Computed values

Crystal  Space group  Functional  Calculated shift in the Kohn–Sham gap upon conversion to the chalcopyrite polymorph [eV]  ΔV/V_0 (original phase → chalcopyrite) [%]
Bi₂SnHg  R3̄m, No. 166  the relaxation of a second structure type (r²SCAN+rVV10)  0.00  27.1